First-principles data

PET-MAD-S 1.6 (machine-learned potential) gives BaMg2In2 in I4/mmm a frequency of the lowest Γ-point optical mode (negative values denote imaginary frequencies) of 67.69 cm-1.
SevenNet-0 (machine-learned potential) predicts that monoclinic InAl₃P₂Sb₂ in #8 (+1% (001) biaxial strain) has a frequency of the lowest Γ-point optical mode (negative values denote imaginary frequencies) of 59.57 cm-1.
r2SCAN predicts that ScS2 in C2/m (on the lattice of LuS2) has a frequency of the lowest Γ-point optical mode (negative values denote imaginary frequencies) of 113.5 cm-1, an average high-frequency dielectric constant of 7.660 and a mean long-wavelength refractive index of 2.768.
HISS predicts that tetragonal RhPdZnAl in #99 (6 GPa) has a frequency of the lowest Γ-point optical mode (negative values denote imaginary frequencies) of 135.4 cm-1.
r2SCAN predicts that cubic NiCuTe in #216 has a frequency of the lowest Γ-point optical mode (negative values denote imaginary frequencies) of 117.4 cm-1.
r2SCAN predicts that triclinic MgZn₂In₂Se₆ in #1 (ε_biax = +2% in the (100) plane, all other strains zero) has a frequency of the lowest Γ-point optical mode (negative values denote imaginary frequencies) of 47.84 cm-1.
r2SCAN predicts that rhombohedral Al₅PBi₂Sb₂ in #160 (-0.8% (0001) biaxial strain) has a frequency of the lowest Γ-point optical mode (negative values denote imaginary frequencies) of 30.47 cm-1.
PBEsol predicts that rhombohedral LaPd₂Au in #166 has a frequency of the lowest Γ-point optical mode (negative values denote imaginary frequencies) of 45.73 cm-1, a phonon-limited in-plane resistivity ρab at 300 K of 15.44 μΩ-cm, a phonon-limited resistivity along the c axis at 300 K of 44.93 μΩ-cm, an electron-phonon coupling parameter of 0.385 and a conduction-electron mean free path at 300 K of 7.376 nm.
PBEsol predicts that LiHgBiF6 in P3 (+1% uniaxial strain along [0001]) has a frequency of the lowest Γ-point optical mode (negative values denote imaginary frequencies) of 53.81 cm-1, an average high-frequency dielectric constant of 3.480, a mean long-wavelength refractive index of 1.865 and a ne − no of 0.044.
PBEsol predicts that trigonal MgCdZn₄Te₆ in #156 has a frequency of the lowest Γ-point optical mode (negative values denote imaginary frequencies) of 20.87 cm-1.
In the lab, GeTe (R3m) shows a thermal conductivity of 3 W/(m K) (1e+21 carriers per cm³, 300 K, lattice part, pristine, p-type). PBEsol predicts that alpha-GeTe (-2.4% (101̄0) biaxial strain) has a frequency of the lowest Γ-point optical mode (negative values denote imaginary frequencies) of 82.81 cm-1, a directionally averaged lattice thermal conductivity κL at 300 K of 4.725 W/(m K) and an orientation-averaged phonon thermal conductivity at 300 K for isotopically pure material of 4.833 W/(m K).
PBEsol predicts that rhombohedral In₄P₃As in #166 has a frequency of the lowest Γ-point optical mode (negative values denote imaginary frequencies) of 63.08 cm-1.
WC predicts that cubic ScPdAs in #216 has a frequency of the lowest Γ-point optical mode (negative values denote imaginary frequencies) of 182.6 cm-1.
HSE06 gives MgHfIrIn in F-43m a frequency of the lowest Γ-point optical mode (negative values denote imaginary frequencies) of 73.27 cm-1.
HSE03 gives tetragonal LiCd₂GaS₄ in #121 (+3% (001) biaxial strain) a frequency of the lowest Γ-point optical mode (negative values denote imaginary frequencies) of 67.98 cm-1.
HSE06+D3 gives dry ice (CO₂) (2 GPa) a frequency of the lowest Γ-point optical mode (negative values denote imaginary frequencies) of 88.37 cm-1.